Simulation summary

SrLaPd (Cmcm) | r²SCAN+rVV10 | formation energy relative to the convex hull 44 meV/atom | cohesive energy 4.04 eV atom⁻¹ | density of states at the Fermi level 0.91 per eV per atom | Sommerfeld parameter γ from the bare DOS at EF 6.45 mJ/(mol K²) | ρ 5.34 g/cc
NaSc2S3 (P63/mmc) | DFT-r2SCAN | formation energy relative to the convex hull 15 meV/atom | cohesive energy 5.04 eV atom⁻¹ | density of states at the Fermi level 0.28 per eV per atom | Sommerfeld parameter γ from the bare DOS at EF 3.90 mJ/(mol K²) | ρ 2.99 g/cc
CaMg3 (Fm-3m) | DFT-r2SCAN | formation energy relative to the convex hull 44 meV/atom | cohesive energy 1.86 eV atom⁻¹ | density of states at the Fermi level 0.46 per eV per atom | Sommerfeld parameter γ from the bare DOS at EF 4.36 mJ/(mol K²) | ρ 1.81 g/cc
Zn2InSb2 (I4/mmm) | r²SCAN+rVV10 | formation energy relative to the convex hull 139 meV/atom | cohesive energy 2.28 eV atom⁻¹ | density of states at the Fermi level 0.31 per eV per atom | Sommerfeld parameter γ from the bare DOS at EF 3.70 mJ/(mol K²) | ρ 6.62 g/cc | formation enthalpy with spin-orbit coupling 0.036 eV atom⁻¹
IrPd3Ge2 (Ibam) | DFT-r2SCAN | formation energy relative to the convex hull 64 meV/atom | cohesive energy 4.91 eV atom⁻¹ | density of states at the Fermi level 0.35 per eV per atom | Sommerfeld parameter γ from the bare DOS at EF 5.04 mJ/(mol K²) | ρ 11.61 g/cc | formation enthalpy with spin-orbit coupling -0.372 eV atom⁻¹
Sc2Mg3Ni2 (Cmmm) | DFT-r2SCAN | formation energy relative to the convex hull 0.0 meV/atom | cohesive energy 3.49 eV atom⁻¹ | density of states at the Fermi level 0.50 per eV per atom | Sommerfeld parameter γ from the bare DOS at EF 8.26 mJ/(mol K²) | ρ 3.48 g/cc
Cs3Ag2CoCl9 (P-3m1) | r²SCAN+U+rVV10 | formation energy relative to the convex hull 28 meV/atom | density of states at the Fermi level 0.27 per eV per atom | Sommerfeld parameter γ from the bare DOS at EF 9.4 mJ/(mol K²) | ρ 4.24 g/cc
Ba5CaMg3 (P63/mcm) | DFT-r2SCAN | formation energy relative to the convex hull 59 meV/atom | cohesive energy 1.93 eV atom⁻¹ | density of states at the Fermi level 0.90 per eV per atom | Sommerfeld parameter γ from the bare DOS at EF 19.17 mJ/(mol K²) | ρ 3.16 g/cc
YbPtO3 (Cmcm) | DFT-r2SCAN | formation energy relative to the convex hull 250 meV/atom | cohesive energy 5.13 eV atom⁻¹ | density of states at the Fermi level 1.10 per eV per atom | Sommerfeld parameter γ from the bare DOS at EF 13.00 mJ/(mol K²) | ρ 11.92 g/cc | formation enthalpy with spin-orbit coupling -1.903 eV atom⁻¹
HfWZn4 (F-43m) | DFT-r2SCAN | formation energy relative to the convex hull 60 meV/atom | cohesive energy 3.49 eV atom⁻¹ | density of states at the Fermi level 0.43 per eV per atom | Sommerfeld parameter γ from the bare DOS at EF 6.00 mJ/(mol K²) | ρ 11.77 g/cc | formation enthalpy with spin-orbit coupling -0.116 eV atom⁻¹
ScRhPtAu (Pmmm) | DFT-r2SCAN | formation energy relative to the convex hull 12 meV/atom | cohesive energy 5.48 eV atom⁻¹ | density of states at the Fermi level 0.75 per eV per atom | Sommerfeld parameter γ from the bare DOS at EF 7.12 mJ/(mol K²) | ρ 14.04 g/cc | formation enthalpy with spin-orbit coupling -0.845 eV atom⁻¹
Y2Ir4ZnGa3 (P-4m2) | DFT-r2SCAN | formation energy relative to the convex hull 23 meV/atom | cohesive energy 5.42 eV atom⁻¹ | density of states at the Fermi level 0.40 per eV per atom | Sommerfeld parameter γ from the bare DOS at EF 9.4 mJ/(mol K²) | ρ 11.36 g/cc | formation enthalpy with spin-orbit coupling -0.730 eV atom⁻¹
BaCa7 (Fm-3m) | DFT-r2SCAN | formation energy relative to the convex hull 21 meV/atom | cohesive energy 2.06 eV atom⁻¹ | density of states at the Fermi level 0.85 per eV per atom | Sommerfeld parameter γ from the bare DOS at EF 15.92 mJ/(mol K²) | ρ 1.89 g/cc
MgSc6S8 (Fm-3m) | DFT-r2SCAN | formation energy relative to the convex hull 15 meV/atom | cohesive energy 5.41 eV atom⁻¹ | density of states at the Fermi level 0.30 per eV per atom | Sommerfeld parameter γ from the bare DOS at EF 10.6 mJ/(mol K²) | ρ 3.26 g/cc
ScZrCo2 (Fm-3m) | DFT-r2SCAN | formation energy relative to the convex hull 0.0 meV/atom | cohesive energy 5.14 eV atom⁻¹ | density of states at the Fermi level 0.41 per eV per atom | Sommerfeld parameter γ from the bare DOS at EF 3.84 mJ/(mol K²) | ρ 6.60 g/cc
Y8IrAu2 (C2/m) | DFT-r2SCAN | formation energy relative to the convex hull 46 meV/atom | cohesive energy 4.83 eV atom⁻¹ | density of states at the Fermi level 0.54 per eV per atom | Sommerfeld parameter γ from the bare DOS at EF 14.1 mJ/(mol K²) | ρ 7.32 g/cc | formation enthalpy with spin-orbit coupling -0.575 eV atom⁻¹